Within r²SCAN+rVV10, In2Sr3Cl8 (C2/m, #12) is found to have an electrons per atom (filled shells, In 5s) of 2.0, a band centre from the valence band top (filled shells, In 5s) of -1.78 eV, an electrons per atom (filled shells, In 5p) of 0.7, an electrons per atom (filled shells, Cl 3p) of 5.7 and a band centre from the valence band top (filled shells, Cl 3p) of -2.40 eV.

NbBi2TlO6 (R3, #146) was studied in DFT-r2SCAN, where its electrons per atom (filled shells, Bi 6p) equals 1.3, its band centre from the valence band top (filled shells, Bi 6p) equals -3.39 eV, its electrons per atom (filled shells, Nb 4d) equals 2.5, its band centre from the valence band top (filled shells, Nb 4d) equals -3.66 eV, its electrons per atom (filled shells, O 2p) equals 4.9 and its band centre from the valence band top (filled shells, O 2p) equals -2.24 eV.

Mn2Ba2RbF11 (I4/mmm, #139) was studied in r²SCAN+U, where its electrons per atom (filled shells, F 2p) equals 5.7 and its band centre from the valence band top (filled shells, F 2p) equals -3.75 eV.

La3AsP2 (I4/mmm, #139) was studied in r²SCAN+rVV10, where its electrons per atom (filled shells, La 5d) equals 1.9, its electrons per atom (filled shells, La 4f) equals 0.2, its band centre from the Fermi level (filled shells, La 4f) equals -1.15 eV, its electrons per atom (filled shells, As 4s) equals 1.6, its band centre from the Fermi level (filled shells, As 4s) equals -9.48 eV and its electrons per atom (filled shells, As 4p) equals 3.9.

CuCmOTe (P4/nmm, #129) was studied in DFT-r2SCAN, where its electrons per atom (filled shells, O 2p) equals 4.8, its band centre from the valence band top (filled shells, O 2p) equals -4.65 eV, its electrons per atom (filled shells, Te 5s) equals 1.7, its band centre from the valence band top (filled shells, Te 5s) equals -11.91 eV, its electrons per atom (filled shells, Te 5p) equals 4.7 and its band centre from the valence band top (filled shells, Te 5p) equals -3.43 eV.

Within DFT-r2SCAN, VCa2O4Br (Pbcm, #57) is found to have an electrons per atom (filled shells, V 3d) of 3.0, a band centre from the valence band top (filled shells, V 3d) of -3.79 eV, an electrons per atom (filled shells, O 2p) of 5.0, a band centre from the valence band top (filled shells, O 2p) of -2.69 eV, an electrons per atom (filled shells, Br 4p) of 5.7 and a band centre from the valence band top (filled shells, Br 4p) of -1.33 eV.

Within DFT-r2SCAN, Rh3WMg2 (P4/mmm, #123) is found to have an electrons per atom (filled shells, W 5d) of 4.8, a band centre from the Fermi level (filled shells, W 5d) of -3.06 eV, an electrons per atom (filled shells, Rh 4d) of 8.6 and a band centre from the Fermi level (filled shells, Rh 4d) of -2.55 eV.

AlGa2Au4Ca (R-3m, #166) was studied in DFT-r2SCAN, where its electrons per atom (filled shells, Al 3p) equals 2.3 and its band centre from the Fermi level (filled shells, Al 3p) equals -4.74 eV.

ScCeGe (I4/mmm, #139) was studied in DFT-r2SCAN, where its electrons per atom (filled shells, Ce 5d) equals 2.2, its band centre from the Fermi level (filled shells, Ce 5d) equals -1.66 eV, its electrons per atom (filled shells, Ce 4f) equals 1.1, its band centre from the Fermi level (filled shells, Ce 4f) equals -0.35 eV, its electrons per atom (filled shells, Sc 3d) equals 1.7 and its band centre from the Fermi level (filled shells, Sc 3d) equals -1.56 eV.

Within r²SCAN+rVV10, RhBa8P3Cl4 (R-3m, #166) is found to have an electrons per atom (filled shells, Cl 3p) of 5.8 and a band centre from the valence band top (filled shells, Cl 3p) of -4.64 eV.

Within DFT-r2SCAN, SnPd8V2 (C2/m, #12) is found to have an electrons per atom (filled shells, Sn 5p) of 2.6 and a band centre from the Fermi level (filled shells, Sn 5p) of -4.08 eV.

Within r²SCAN+rVV10, (C4H4N2)(C6H2O2F4) (P-1, #2) is found to have an electrons per atom (filled shells, C 2p) of 2.3, a band centre from the valence band top (filled shells, C 2p) of -6.10 eV, an electrons per atom (filled shells, H 1s) of 0.5, a band centre from the valence band top (filled shells, H 1s) of -7.05 eV, an electrons per atom (filled shells, O 2p) of 4.6 and a band centre from the valence band top (filled shells, O 2p) of -5.15 eV.

Within r²SCAN+rVV10, C6H14Cl2CuN6O4 (P21/c) is found to have an electrons per atom (filled shells, N 2p) of 4.0, a band centre from the valence band top (filled shells, N 2p) of -5.75 eV, an electrons per atom (filled shells, H 1s) of 0.5, a band centre from the valence band top (filled shells, H 1s) of -7.41 eV, an electrons per atom (filled shells, Cl 3p) of 5.6 and a band centre from the valence band top (filled shells, Cl 3p) of -1.97 eV.

Within r²SCAN+rVV10, ScHgCsSe3 (Cmcm, #63) is found to have an electrons per atom (filled shells, Cs 5p) of 6.0, a band centre from the valence band top (filled shells, Cs 5p) of -8.53 eV, an electrons per atom (filled shells, Hg 5d) of 9.9, a band centre from the valence band top (filled shells, Hg 5d) of -6.99 eV, an electrons per atom (filled shells, Sc 3d) of 1.6 and an electrons per atom (filled shells, Se 4p) of 4.9.

Within DFT-r2SCAN, CrRa2N3 (P-1, #2) is found to have an electrons per atom (filled shells, Cr 3d) of 4.4, a band centre from the valence band top (filled shells, Cr 3d) of -3.52 eV, an electrons per atom (filled shells, N 2p) of 4.3 and a band centre from the valence band top (filled shells, N 2p) of -3.04 eV.

Within DFT-r2SCAN, Sm3Cu3Sb4 (I-43d) is found to have an electrons per atom (filled shells, Sm 5d) of 2.3, a band centre from the valence band top (filled shells, Sm 5d) of -2.68 eV, an electrons per atom (filled shells, Cu 3d) of 9.7, a band centre from the valence band top (filled shells, Cu 3d) of -3.44 eV, an electrons per atom (filled shells, Sb 5s) of 1.6 and a band centre from the valence band top (filled shells, Sb 5s) of -9.47 eV.

Within DFT-r2SCAN, LaCoGa2 (Cmmm) is found to have an electrons per atom (filled shells, La 5d) of 2.1, a band centre from the Fermi level (filled shells, La 5d) of -2.11 eV, an electrons per atom (filled shells, La 4f) of 0.2, a band centre from the Fermi level (filled shells, La 4f) of -1.29 eV, an electrons per atom (filled shells, Co 3d) of 7.8 and a band centre from the Fermi level (filled shells, Co 3d) of -1.86 eV.

Cr4FeCuSe4S4 (F-43m, #216) was studied in DFT-r2SCAN, where its electrons per atom (filled shells, Se 4p) equals 4.7, its band centre from the valence band top (filled shells, Se 4p) equals -3.32 eV, its electrons per atom (filled shells, S 3p) equals 4.7 and its band centre from the valence band top (filled shells, S 3p) equals -3.52 eV.

Within DFT-r2SCAN, Hf2IrPd (Fm-3m) is found to have an electrons per atom (filled shells, Hf 5d) of 2.9, a band centre from the Fermi level (filled shells, Hf 5d) of -3.29 eV, an electrons per atom (filled shells, Ir 5d) of 7.9, a band centre from the Fermi level (filled shells, Ir 5d) of -3.66 eV, an electrons per atom (filled shells, Pd 4d) of 9.2 and a band centre from the Fermi level (filled shells, Pd 4d) of -4.12 eV.

Within DFT-r2SCAN, RhMnNb6 (I4/mmm, #139) is found to have an electrons per atom (filled shells, Nb 4d) of 4.2, a band centre from the Fermi level (filled shells, Nb 4d) of -2.09 eV, an electrons per atom (filled shells, Mn 3d) of 5.7, a band centre from the Fermi level (filled shells, Mn 3d) of -2.34 eV, an electrons per atom (filled shells, Rh 4d) of 8.2 and a band centre from the Fermi level (filled shells, Rh 4d) of -3.40 eV.

Within r²SCAN+U+rVV10, fresnoite-type N2H8V3O8 is found to have an electrons per atom (filled shells, N 2p) of 4.2, a band centre from the valence band top (filled shells, N 2p) of -8.86 eV, an electrons per atom (filled shells, H 1s) of 0.4, a band centre from the valence band top (filled shells, H 1s) of -8.87 eV, an electrons per atom (filled shells, V 3d) of 3.0 and a band centre from the valence band top (filled shells, V 3d) of -4.61 eV.

Within DFT-r2SCAN, Cu2CaP4 (Fddd, #70) is found to have an electrons per atom (filled shells, Cu 3d) of 9.7, a band centre from the Fermi level (filled shells, Cu 3d) of -3.74 eV, an electrons per atom (filled shells, P 3p) of 3.9 and a band centre from the Fermi level (filled shells, P 3p) of -4.68 eV.

Within DFT-r2SCAN, Mg2Sc6CO (Fm-3m, #225) is found to have an electrons per atom (filled shells, Sc 3d) of 1.9, a band centre from the Fermi level (filled shells, Sc 3d) of -1.24 eV, an electrons per atom (filled shells, C 2p) of 3.6, a band centre from the Fermi level (filled shells, C 2p) of -2.72 eV, an electrons per atom (filled shells, O 2p) of 5.0 and a band centre from the Fermi level (filled shells, O 2p) of -6.19 eV.

V3ScBa2O11 (P21/c, #14) was studied in DFT-r2SCAN, where its electrons per atom (filled shells, O 2p) equals 4.9 and its band centre from the valence band top (filled shells, O 2p) equals -1.97 eV.